| formula | space group | theory | bulk modulus [GPa] |
|---|---|---|---|
| rhombohedral Sc5Sb4Se | R-3m | r2SCAN+rVV10 | 75 |
| 1T-PtS2 | - | rev-vdW-DF2 | 52 |
| rhombohedral Na4KH5 | R-3m | GGA-PBEsol | 21 |
| Zr6Ge2B | P-62m | r²SCAN | 130 |
| hexagonal Sc2SbP | P6_3/mmc | HSE | 86 |
| Ba8GaN2 | C2/m | r2SCAN+rVV10 | 5 |
| tetragonal GeSiO4 | I-4 | r²SCAN | 28 |
| orthorhombic LaCo2GeN | Cmcm | r²SCAN | 128 |
| trigonal Y7Co6Sn23 | P-3m1 | r²SCAN | 83 |
| monoclinic LaZnIn4 | P2_1/m | r²SCAN | 57 |
| CoPt2RhO5 | Imm2 | r2SCAN+U | 200 |
| monoclinic MnPdO4 | P2_1/c | r²SCAN | 222 |
| monoclinic GeIrS4 | C2/m | r2SCAN+rVV10 | 53 |
| orthorhombic Sc3Mg2Cu2 | Cmmm | r²SCAN | 61 |
| MgVO2 | Pmmn | r2SCAN+U | 176 |
| tetragonal Pt9Zn2Sb | P4/mmm | r²SCAN | 227 |